Calculated properties

Q: What does r²SCAN give for BeMgS2 in I-42d?
A: The Fröhlich coupling constant α for electrons is 0.864, the polaron binding energy E_pol (electron) is 55 meV, the polaronic electron mass is 0.48 m0, the dimensionless Fröhlich hole–phonon coupling constant is 1.48, the hole-polaron binding energy Eb is 94 meV and the mean polar LO phonon energy is 63 meV.

Q: What does r²SCAN give for monoclinic double perovskite NbSmSr2O6?
A: The Fröhlich coupling constant α for electrons is 2.74, the polaron binding energy E_pol (electron) is 197 meV and the mean polar LO phonon energy is 69 meV.

Task: estimate the r²SCAN result for tetragonal KHF2.
Answer: Fröhlich coupling constant α for electrons 4.43, polaron binding energy E_pol (electron) 319 meV, polaronic electron mass 1.7 m0, dimensionless Fröhlich hole–phonon coupling constant 15.0 and mean polar LO phonon energy 67 meV

Q: What does r²SCAN give for MoWO6 in Amm2?
A: The Fröhlich coupling constant α for electrons is 1.87, the polaron binding energy E_pol (electron) is 144 meV, the dimensionless Fröhlich hole–phonon coupling constant is 3.58, the hole-polaron binding energy Eb is 286 meV and the mean polar LO phonon energy is 77 meV.

Task: estimate the r2SCAN+rVV10 and r2SCAN result for WMo2Te6 in P-6m2.
Answer: Fröhlich coupling constant α for electrons 0.065, polaron binding energy E_pol (electron) 1.9 meV, polaronic electron mass 0.54 m0 and mean polar LO phonon energy 30 meV

Task: estimate the r2SCAN+rVV10 and r2SCAN result for ZnCd4Te5 in R3m.
Answer: Fröhlich coupling constant α for electrons 0.295, polaron binding energy E_pol (electron) 6.3 meV, polaronic electron mass 0.10 m0, dimensionless Fröhlich hole–phonon coupling constant 0.648, hole-polaron binding energy Eb 14 meV and polaron effective mass mp* (holes) 0.52 m0

Task: estimate the r²SCAN result for MgNaF3 in Pnma.
Answer: Fröhlich coupling constant α for electrons 4.65, polaron binding energy E_pol (electron) 259 meV, polaronic electron mass 1.8 m0 and mean polar LO phonon energy 52 meV

Task: estimate the r²SCAN result for Nd4O4Se3 in Amm2.
Answer: Fröhlich coupling constant α for electrons 1.40, polaron binding energy E_pol (electron) 51 meV, polaronic electron mass 0.37 m0, dimensionless Fröhlich hole–phonon coupling constant 1.97, hole-polaron binding energy Eb 67 meV and polaron effective mass mp* (holes) 1.3 m0

Task: estimate the r²SCAN result for MgZnW2N4 in P-3m1.
Answer: Fröhlich coupling constant α for electrons 0.757, polaron binding energy E_pol (electron) 27 meV, polaronic electron mass 0.64 m0, dimensionless Fröhlich hole–phonon coupling constant 0.709, hole-polaron binding energy Eb 26 meV and polaron effective mass mp* (holes) 0.55 m0

Q: What does r²SCAN give for quaternary Heusler AlCoFeTi?
A: The Fröhlich coupling constant α for electrons is 0.159, the polaron binding energy E_pol (electron) is 7.2 meV, the polaronic electron mass is 0.90 m0, the dimensionless Fröhlich hole–phonon coupling constant is 0.117, the hole-polaron binding energy Eb is 5.4 meV and the polaron effective mass mp* (holes) is 0.52 m0.

Q: What does r²SCAN give for Ca3P3N7 in P2/c?
A: The Fröhlich coupling constant α for electrons is 3.31, the polaron binding energy E_pol (electron) is 200 meV, the polaronic electron mass is 2.8 m0, the dimensionless Fröhlich hole–phonon coupling constant is 4.20, the hole-polaron binding energy Eb is 255 meV and the mean polar LO phonon energy is 58 meV.

Task: estimate the r²SCAN result for ZnAg2SiO4 in Pc.
Answer: Fröhlich coupling constant α for electrons 1.51, polaron binding energy E_pol (electron) 72 meV, polaronic electron mass 0.46 m0 and mean polar LO phonon energy 47 meV

Q: What does r2SCAN+rVV10 and r2SCAN give for Ga2Te5 in I4/m?
A: The Fröhlich coupling constant α for electrons is 0.366, the polaron binding energy E_pol (electron) is 6.8 meV, the polaronic electron mass is 0.21 m0 and the mean polar LO phonon energy is 19 meV.

Task: estimate the r2SCAN+rVV10 and r2SCAN result for Cd3Mg2TeS4 in I-4m2.
Answer: Fröhlich coupling constant α for electrons 0.624, polaron binding energy E_pol (electron) 23 meV and polaronic electron mass 0.21 m0

Q: What does r²SCAN give for SnY2CaO6 in R3?
A: The Fröhlich coupling constant α for electrons is 1.83, the polaron binding energy E_pol (electron) is 135 meV, the polaronic electron mass is 0.70 m0 and the mean polar LO phonon energy is 72 meV.

Q: What does r²SCAN give for AlBeNa4Si4O12Cl in I-4?
A: The Fröhlich coupling constant α for electrons is 2.63, the polaron binding energy E_pol (electron) is 175 meV, the polaronic electron mass is 0.87 m0, the dimensionless Fröhlich hole–phonon coupling constant is 11.9 and the mean polar LO phonon energy is 64 meV.

Task: estimate the r²SCAN result for K3PtH5 in P4/mbm.
Answer: Fröhlich coupling constant α for electrons 5.18, polaron binding energy E_pol (electron) 186 meV, dimensionless Fröhlich hole–phonon coupling constant 6.49 and mean polar LO phonon energy 33 meV

Q: What does r2SCAN+rVV10 and r2SCAN give for Ga2SbP in P-4m2?
A: The Fröhlich coupling constant α for electrons is 0.057, the polaron binding energy E_pol (electron) is 2.2 meV, the polaronic electron mass is 0.084 m0, the dimensionless Fröhlich hole–phonon coupling constant is 0.100, the hole-polaron binding energy Eb is 3.8 meV and the polaron effective mass mp* (holes) is 0.24 m0.

Q: What does r2SCAN+rVV10 and r2SCAN give for AlMg2AgSe4 in I-42m?
A: The Fröhlich coupling constant α for electrons is 0.508, the polaron binding energy E_pol (electron) is 20 meV, the polaronic electron mass is 0.21 m0, the dimensionless Fröhlich hole–phonon coupling constant is 1.60, the hole-polaron binding energy Eb is 64 meV and the polaron effective mass mp* (holes) is 2.5 m0.

Task: estimate the r²SCAN result for VGa3O7 in R3m.
Answer: Fröhlich coupling constant α for electrons 6.02, dimensionless Fröhlich hole–phonon coupling constant 3.46, hole-polaron binding energy Eb 259 meV, polaron effective mass mp* (holes) 5.2 m0 and mean polar LO phonon energy 71 meV

Q: What does r²SCAN give for K3ScSi2O7 in P63/mmc?
A: The Fröhlich coupling constant α for electrons is 3.02, the polaron binding energy E_pol (electron) is 200 meV, the polaronic electron mass is 1.2 m0, the dimensionless Fröhlich hole–phonon coupling constant is 5.84 and the mean polar LO phonon energy is 64 meV.

Q: What does r²SCAN give for Ti3La2O9 in P-1?
A: The Fröhlich coupling constant α for electrons is 5.50, the dimensionless Fröhlich hole–phonon coupling constant is 6.36 and the mean polar LO phonon energy is 62 meV.

Q: What does r²SCAN give for LuNbO4 in P2/c?
A: The Fröhlich coupling constant α for electrons is 3.66, the polaron binding energy E_pol (electron) is 273 meV, the polaronic electron mass is 6.3 m0, the dimensionless Fröhlich hole–phonon coupling constant is 3.28, the hole-polaron binding energy Eb is 244 meV and the polaron effective mass mp* (holes) is 4.6 m0.

Q: What does r²SCAN give for Na2H4Te2O7 in P-1?
A: The Fröhlich coupling constant α for electrons is 5.94, the dimensionless Fröhlich hole–phonon coupling constant is 7.38 and the mean polar LO phonon energy is 51 meV.